Calculated properties

Calculations on Cd₂Mg₉Ba (space group I4₁/amd, tetragonal) with r2SCAN yield a total magnetic moment per formula unit of 0.00 μB.
With r2SCAN+U, we obtain for Ni₈La₁₅SrO₂₄F₁₆ (space group P1, triclinic) (remark: the magnetic order is undecided) a total magnetic moment of 7.00 μB/formula unit.
Calculations on Pr₂O₂Te (space group I4/mmm, tetragonal) with HSE06 (remark: other calculations of this phase find no net moment) yield a total magnetic moment of 4.0 μB/formula unit.
Calculations on La2O3 (space group Pbcn) with r2SCAN yield a net magnetic moment per formula unit of 0.00 μB.
Calculations on ZrSi₂N₄ (space group P3₁, trigonal) with r2SCAN yield a total spin moment of 0.00 μB per formula unit.
With r2SCAN+rVV10, we obtain for AlInBaTe₄ (space group P4/nbm, tetragonal) a net moment of 0.00 μB/formula unit.
With r2SCAN, we obtain for Hg₂Ag₅O₆ (space group C2/m, monoclinic) a total spin moment per formula unit of 1.36 μB.
Calculations on Pb₂CdTb₂Li (space group P3m1, trigonal) with r2SCAN (remark: 4f moments left out) yield a total magnetic moment of 0.00 μB/formula unit.
Calculations on Nd₂O₃ (space group P-3m1, trigonal) with PBEsol+SOC (remark: other calculations of this phase find no net moment) yield a net moment of 5.91 μB per formula unit.
With r2SCAN, we obtain for NpNaRb₂O₄ (space group P2/m, monoclinic) a total spin moment per formula unit of 2.0 μB.
With r2SCAN+rVV10, we obtain for OsTiP₂ (space group P2₁/m, monoclinic) a magnetic moment per formula unit of 0.00 μB.
Calculations on CrNaCsCl₆ (space group P312, trigonal) with PBEsol (remark: another spin order may be lower) yield a total spin moment of 2.00 μB per formula unit.
With rSCAN, we obtain for MnLiRb₂H₆ (space group P-3m1, trigonal) a net magnetic moment of 2.0 μB/formula unit.
With r2SCAN+rVV10, we obtain for Bi₂TaTi (space group Cm, monoclinic) a total spin moment of 0.00 μB/formula unit.
Calculations on C₁₄H₁₂CoN₄ (space group C2/c, monoclinic) with r2SCAN+rVV10 yield a total magnetic moment per formula unit of 0.00 μB.
With r2SCAN, we obtain for OsWTa₂Ge₂ (space group C2, monoclinic) a total magnetic moment of 0.00 μB per formula unit.
Calculations on MnW₃ (space group R-3m, rhombohedral) with r2SCAN (remark: doubtful; another spin order may be lower) yield a total magnetic moment per formula unit of 1.79 μB.
With r2SCAN, we obtain for WMn₃O₆ (space group R-3, rhombohedral) a total spin moment of 0.00 μB/formula unit.
Calculations on CrW₄TaN₆ (space group P-6m2, hexagonal) with PBEsol (remark: another spin order may be lower) yield a net moment per formula unit of 0.53 μB.
Calculations on Rb2As3 (space group Fddd) with HSE06 yield a net magnetic moment of 0.00 μB per formula unit.
With PBE, we obtain for PdNiMn₂ (space group I4/mmm, tetragonal) a net magnetic moment per formula unit of 0.00 μB.
With mBEEF, we obtain for IrMn₃Sc₂ (space group R-3m, rhombohedral) (remark: doubtful; another spin order may be lower) a net moment of 4.28 μB/formula unit.
Calculations on MgNiCoMn (space group F-43m, cubic) with HISS yield a net magnetic moment of 6.51 μB/formula unit.
With r2SCAN+rVV10, we obtain for Ga₄Zn₂Se₅S₃ (space group P2₁, monoclinic) a magnetic moment per formula unit of 0.00 μB.